| Crystal | Symmetry | Functional | Result |
|---|---|---|---|
| BeGeAs₂ | R3m, no. 160 | PBEsol | cell volume V (hexagonal axes) 236.7 Å³; number of atoms in the cell 12 |
| Y₅Ti₃N₈ | R3̄m, no. 166 | r²SCAN | cell volume V (hexagonal axes, Z = 3) 597.6 Å³ |
| BiAs | R3c, no. 161 | r2SCAN+rVV10 | cell volume V (hexagonal axes) 5040 Å³; number of atoms in the cell 168 |
| TiZr₄In | P2/m, no. 10 | r²SCAN | cell volume V 131.1 Å³; number of formula units Z 1 |
| Pb2HfTiO6 | I4/m | PET-MAD-S 1.6+D3(BJ) (machine-learned potential) | cell volume V 258.3 Å³; number of atoms in the cell 20; volume per atom 12.91 Å³ |
| chalcopyrite AgInTe₂ | - | r²SCAN | cell volume V 545.5 Å³; number of formula units Z 4 |
| RbSc₄TiB₈O₂ | R3̄m, no. 166 | r2SCAN+rVV10 | cell volume V (hexagonal axes, 48 atoms) 516.0 Å³ |
| K₃CdB₅O₁₀ | P2₁/c, no. 14 | vdW-DF3-opt2 | cell volume V (Z = 4) 1018 Å³ |